DFT results

We ran DFT-r2SCAN on a statistically disordered mixed crystal of Gd0.5Er0.5PdSi [No. 59] and found that its energy of formation is -1.03 eV per atom.
When Sn3SSe5 [No. 8] is calculated with rev-vdW-DF2, the energy of formation is -0.37 eV per atom.
We ran r²SCAN+rVV10 on Ta3V3Se4 [No. 38] and found that its energy of formation is -0.57 eV per atom.
We ran vdW-DF3-opt1 on CaInI3 [Cmcm] and found that its energy of formation is -1.50 eV per atom.
We ran DFT-HSE06 on MgHgGe2As4 [No. 82] and found that its energy of formation is -0.20 eV per atom.
When ordered LaSe0.25S0.75 [No. 221] is calculated with r²SCAN+rVV10, the energy of formation is -2.40 eV per atom.
We ran DFT-r2SCAN on Ti3AlC [No. 221] and found that its energy of formation is -0.67 eV per atom.
We ran DFT-r2SCAN on Cu2NiIn [Pmmn] and found that its energy of formation is -0.03 eV per atom.
We ran r²SCAN+U on TiV2O7 [No. 205] and found that its energy of formation is -2.61 eV per atom.
When Pd3Zn [No. 225] is calculated with PET-OMat-S (machine-learned potential), the energy of formation is -0.31 eV per atom.
We ran BEEF-vdW on CoFeAl [No. 107] and found that its energy of formation is -0.29 eV per atom.
We ran DFT-r2SCAN on Na3Os5Pb2 [No. 11] and found that its energy of formation is 0.00 eV per atom.